DFT results

Calculations on a KHgF3 (100) (Pm-3m)/SnF4 (001) (I4/mmm) stack with r²SCAN+rVV10 yield an interfacial work of separation of 0.218 J m-2, a smallest cross-interface atomic separation of 2.68 Å and an interfacial dipole of -0.669 eV.

Calculations on a B13C2 (01-12) (R-3m)/AlInN2 (100) (Pmc21) [wurtzite (11-20)] stack with r²SCAN+rVV10 (remark: this method failed a lab check: work of separation) yield an interfacial work of separation of 3.98 J m-2.

With r²SCAN+rVV10, we obtain for a Bi2OS2 (001) (P4/nmm)/InGaAs2 (100) (P-4m2) [zincblende (110)] stack an interfacial work of separation of 0.50 J m-2 and a smallest cross-interface atomic separation of 2.74 Å.

With r²SCAN+rVV10, we obtain for Rh (001) deposited on CaWO4 (001) (scheelite structure) (remark: this method failed a lab check: a work of adhesion's change between two substrates) an interfacial work of separation of 1.01 J m-2, a metal–substrate work of adhesion Wa (not exceeding 2σ_metal) of 1.01 J m-2 and a wetting angle θ of 132 degrees.

Calculations on P63mc CdBr2(0001) [4H polytype] on P63/mmc InSe(0001) with r²SCAN+rVV10 yield an interfacial work of separation of 0.229 J m-2, a smallest cross-interface atomic separation of 3.90 Å and an interfacial dipole of -0.0615 eV.

With r²SCAN+rVV10, we obtain for a SiTe2 (0001) (P-3m1)/Ti5Si3 (0001) (P63/mcm) stack an interfacial work of separation of 2.53 J m-2, a smallest cross-interface atomic separation of 2.65 Å and a contact potential difference Φ(film) − Φ(substrate) of 1.94 eV.

Calculations on a Cr2AlC (0001) (P63/mmc)/C (0001) (P63/mmc) stack with r²SCAN+rVV10 yield an interfacial work of separation of 1.68 J m-2, a smallest cross-interface atomic separation of 2.18 Å and a contact potential difference Φ(film) − Φ(substrate) of 0.41 eV.

With r²SCAN+rVV10, we obtain for a Si (111) (Fd-3m)/Si3N4 (0001) (P63/m) stack an interfacial work of separation of 2.95 J m-2 and a smallest cross-interface atomic separation of 1.84 Å.